Simulation summary

[DFT-r2SCAN] Sn3Ge5 [R3m]: cell parameter a = 4.251 Å, c lattice constant = 42.07 Å, mass density = 5.442 g/cc, average nearest-neighbour interatomic distance = 2.555 Å
[DFT-r2SCAN] α-AgAlO₂, Cr atom occupying an Ag lattice site (Cr_Ag), 25% Cr-doped: cell parameter a = 2.878 Å, c lattice constant = 18.29 Å, average of the 2 shortest interatomic distances from the doping site = 2.029 Å, relative change in volume per atom = -0.686 %
[DFT-r2SCAN] Cs₂MgSnTe₄ [I4̄2m], Rb atom occupying a Cs lattice site (Rb_Cs), 1/8 substitution: cell parameter a = 9.246 Å, c lattice constant = 7.477 Å, average of the 10 shortest interatomic distances from the doping site = 3.876 Å, relative change in volume per atom = -0.980 %
[DFT-HSE06] LaScBi₂O₆ [R3], N atom occupying an O lattice site (N_O) (site 2 of 2), 1/24 substitution: cell parameter a = 6.005 Å, c lattice constant = 15.31 Å, average of the 4 shortest interatomic distances from the doping site = 2.373 Å, relative change in volume per atom = 1.093 %
[DFT-r2SCAN] NbRu2Pt [P4/mmm]: cell parameter a = 3.918 Å, c lattice constant = 3.848 Å, mass density = 13.78 g/cc, average nearest-neighbour interatomic distance = 2.746 Å
[DFT-PBEsol] CrFe₅Al₂ [I4/mmm]: cell parameter a = 3.939 Å, c lattice constant = 11.32 Å, mass density = 7.284 g/cc, average nearest-neighbour interatomic distance = 2.404 Å, smallest first-neighbour distance of aluminum = 2.465 Å, largest Al–ligand distance in the first coordination shell = 2.836 Å
[DFT-HSE06] In₃Ga₄P₆As [R3m], (0001) in-plane biaxial strain of +1%: cell parameter a = 4.056 Å, c lattice constant = 68.79 Å, mass density = 4.494 g/cc, average nearest-neighbour interatomic distance = 2.433 Å, smallest first-neighbour distance of gallium = 2.362 Å, largest Ga–ligand distance in the first coordination shell = 2.477 Å
[PBE+U] Eu₂Y₄FeCu [Pmc2₁]: cell parameter a = 9.863 Å, unit-cell parameter b = 6.502 Å, c lattice constant = 7.217 Å
[DFT-HSE06] Zn₂Si₂PSb₂As [P1], P1 ordering, 67% unlike pairs: cell parameter a = 5.809 Å, unit-cell parameter b = 5.787 Å, c lattice constant = 7.027 Å, mass density = 4.714 g/cc, average nearest-neighbour interatomic distance = 2.389 Å
[BEEF-vdW] bixbyite In2O3 [Ia-3]: cell parameter a = 10.322 Å [lab value: a = 10.117 Å (bixbyite)]
[DFT-r2SCAN] HgSnCl₆ [R3̄]: cell parameter a = 6.362 Å, c lattice constant = 17.50 Å, mass density = 4.319 g/cc, average nearest-neighbour interatomic distance = 2.490 Å
[DFT-r2SCAN] hexagonal-diamond Ge [P63/mmc], Pb substituting for Ge, 1 in 48: cell parameter a = 4.015 Å, c lattice constant = 6.623 Å, average of the 4 shortest interatomic distances from the doping site = 2.650 Å, relative change in volume per atom = 1.466 %